orthorhombic NbW (space group Cmme) by MACE-MPA-0 (machine-learned potential) => cell volume V 136.7 Å³, number of formula units Z 4
In4Al3NP6 (space group R3m) by r2SCAN+rVV10 => cell volume V (hexagonal axes) 914.7 Å³, number of formula units Z 3
monoclinic Li2ZnSiS2Te2 (space group C2) by PET-MAD-S 1.6 (machine-learned potential) => cell volume V (16 atoms) 373.9 Å³, volume per atom 23.37 Å³
orthorhombic FeCoB3 (space group Cmcm) by r²SCAN => cell volume V (Z = 4) 154.6 Å³
WC-type RuB by PBEsol => cell volume V 19.87 Å³, number of formula units Z 1, volume per atom 9.935 Å³
alpha-MoSi2 (space group I4/mmm) by PBE => cell volume V 81.68 Å³, number of formula units Z 2
1T-PtS2 by PBE0 (remark: it relaxed far from the starting structure) => cell volume V (3 atoms) 69.93 Å³, volume per atom 23.31 Å³
triclinic La3Y3PSb5 (space group P1) by r²SCAN => cell volume V (12 atoms) 375.5 Å³
monoclinic Mg2Nb2S7 (space group C2/m) by MS1 => cell volume V (Z = 2) 551.1 Å³
trigonal GaB2N2P (space group P3m1) by LDA => cell volume V 56.94 Å³, number of formula units Z 1
Si3C (space group P3m1) by r²SCAN => cell volume V (Z = 3) 180.4 Å³
PdAlTe4 (space group P-1) by SG4 => cell volume V (6 atoms) 147.6 Å³
hexagonal Ir2Sn3 (space group P6_3/mmc) by r²SCAN => cell volume V (10 atoms) 206.4 Å³
tetragonal Pb2BiTaO6 (space group P4/mmm) by MACE-MPA-0 (machine-learned potential) => cell volume V 156.3 Å³, number of formula units Z 1
trigonal Ti5HfCN5 (space group P3m1) by PBEsol => cell volume V (12 atoms) 117.4 Å³
rhombohedral Nb2VMoC4 (space group R3m) by r²SCAN => cell volume V (hexagonal axes, 24 atoms) 251.0 Å³, volume per atom 10.46 Å³
Sb4Te2S (space group R-3m) by vdW-DF3-opt2 => cell volume V (hexagonal axes, Z = 3) 630.6 Å³, volume per atom 30.03 Å³
orthorhombic Al2SeF4 (space group Cmcm) by r2SCAN+rVV10 => cell volume V (28 atoms) 437.6 Å³, volume per atom 15.63 Å³
trigonal Cd2STe (space group P3m1) by PET-MAD-S 1.6+D3(BJ) (machine-learned potential) => cell volume V 117.9 Å³, number of atoms in the cell 4, volume per atom 29.47 Å³
hexagonal WTi2HfS8 (space group P-6m2) by PBE+D3(BJ) => cell volume V 226.2 Å³, number of atoms in the cell 12, volume per atom 18.85 Å³
orthorhombic V2Ni2Pt (space group Immm) by r²SCAN => cell volume V (Z = 2) 124.8 Å³, volume per atom 12.48 Å³
orthorhombic SrPbZr2S6 (space group Pmc2_1) by r²SCAN => cell volume V 471.8 Å³, number of atoms in the cell 20, volume per atom 23.59 Å³
orthorhombic PbGe2Se3 (space group Cmcm) by PET-OMat-S (machine-learned potential) => cell volume V 611.1 Å³, number of formula units Z 4
orthorhombic Na2Be5As4 (space group Imm2) by PBE => cell volume V (Z = 2) 366.1 Å³